Computed values

## Mo5Pt (Cmmm)
PBEsol results
lowest Γ-point phonon frequency excluding acoustic modes (imaginary reported as negative): 64.50 1/cm

## Pt5GaP (P4/mmm)
SevenNet-l3i5 (machine-learned potential) results
lowest Γ-point phonon frequency excluding acoustic modes (imaginary reported as negative): 52.87 1/cm

## rhombohedral Bi2Te3, +1.5% uniaxial strain along [11-20]
r2SCAN+D3(BJ) results
lowest Γ-point phonon frequency excluding acoustic modes (imaginary reported as negative): 38.25 1/cm

## Sr5CaAg4Zn2 (C2/m)
PBEsol results
lowest Γ-point phonon frequency excluding acoustic modes (imaginary reported as negative): 31.84 1/cm

## SnGe (P-3m1), at 2 GPa
r2SCAN results
lowest Γ-point phonon frequency excluding acoustic modes (imaginary reported as negative): 35.33 1/cm

## Ag2CdSiSeTe3 (Cm), -2.4% biaxial strain in the (100) plane
HSE06 results
lowest Γ-point phonon frequency excluding acoustic modes (imaginary reported as negative): 28.64 1/cm

## NbMoCN (R3m)
r2SCAN results
lowest Γ-point phonon frequency excluding acoustic modes (imaginary reported as negative): 158.5 1/cm

## Ba2OTe (P4/nmm)
PBEsol results
lowest Γ-point phonon frequency excluding acoustic modes (imaginary reported as negative): 34.50 1/cm
mean electronic dielectric constant ε∞: 5.524
long-wavelength refractive index n∞ averaged over polarisation directions: 2.350
optical anisotropy Δn (ne − no): -0.098